Computed values

r2SCAN gives Au4InGaBi2 [P2/m] a states at Fermi level with spin-orbit coupling of 0.42 per eV per atom.

r2SCAN+rVV10 predicts that C28H32N2Si2 [P-1] has an electron mass (at 19° from [1−10]) of 0.87 m_e, an electron mass (at 12° from [011]) of 3.4 m_e and an electron mass (at 20° from [110]) of 22 m_e.

r2SCAN+U predicts that NiSb3(PO4)6 [R3] has an energy above hull of 13 meV/atom, a density of 3.76 g/cm³ and a formation energy with spin-orbit coupling of -2.064 eV/atom.

PET-OMat-S (machine-learned potential) predicts that As2 C2 Ta1 Ti3 [P3m1] has a volume of 13.6 Å³/atom.

r2SCAN + spin-orbit coupling predicts that Ca3 Ga2 P4 [C2/c] has a undoped conductivity over relaxation time (900 K) of 0.0024 ×10¹⁸ per Ω m s.

r2SCAN predicts that Cr1 Mn3 Se6 [R-3] has an elongation of the equilibrium shape of 1, a flatness of the equilibrium shape of 1.19, a mean surface energy of the equilibrium shape of 0.44 J/m², a formation energy of a 5 nm particle of -0.688 eV per atom and a sphericity of the equilibrium shape of 0.901.

r2SCAN gives Ge2 Hf1 Sb2 Zr1 [P4mm] a formation energy of -0.58 eV/atom.

r2SCAN gives Fe3 Mn1 [P6_3/mmc] a resistivity times mean free path along worst axis of 19.4 ×10⁻¹⁶ Ω m² and a spin polarisation of current of -7 %.

HSE06 gives Fe_{Ti} in a-TiO (atomic ratio Ti:O = 33.3:66.7) (remark: this method failed its lab check; a learned potential made the glass) a standard deviation over sites of the transition level above valence band (0/-1) of 0.14 eV and a standard deviation over sites of the transition level above valence band (-1/-2) of 0.12 eV.

r2SCAN gives Au1 La1 Zn11 [C2/m] an elastic constant (C44) of 75.9 GPa, an elastic constant (C55) of 51.3 GPa, an elastic constant (C66) of 45.6 GPa, an elastic constant (C15) of -0.5 GPa, an elastic constant (C25) of 3.8 GPa and an elastic constant (C35) of 1.5 GPa.

r2SCAN+rVV10 predicts that In1 P2 Rb1 S7 [C2] has an energy above hull of 0.0 meV/atom, a cohesive energy of 3.58 eV/atom and a density of 2.93 g/cm³.

r2SCAN predicts that Mg7In3Si [P-6m2] has a formation energy of -0.08 eV/atom.

r2SCAN gives Mg1 Sc1 Zn3 [Cmcm] (remark: metallic, and in good metals electrons carry most of the heat) a bulk over shear modulus of 1.63, a longitudinal sound speed of 5.10 km/s, a transverse sound speed of 2.96 km/s, a mean sound speed of 3.28 km/s, a Debye temperature of 378 K and a minimum lattice thermal conductivity of 0.91 W/(m K).

PBEsol predicts that the Co8 Ga1 (001) surface [I4/mmm] (film thickness 3.5 Å) has a mean distance to the nearest neighbour of 2.353 Å, a distance between the film's outermost nuclei of 2.334 Å and a shortest distance between two atoms of 2.332 Å.

r2SCAN with HSE06 band edges gives Er_{Ca} in perovskite CaSnO3 (in the growth limit that most favours this defect) (remark: further charges may be stable) a formation energy with Fermi level at valence band top (charge +1) of -3.19 eV and a formation energy with Fermi level at valence band top (charge 0) of 0.98 eV.

r2SCAN gives Hf2 Mn1 [P-3m1] an absorption of a small sphere in water (400 to 700 nm) of 15 μm²/μm³ and an absorption of a small sphere in water (700 to 1350 nm) of 4.2 μm²/μm³.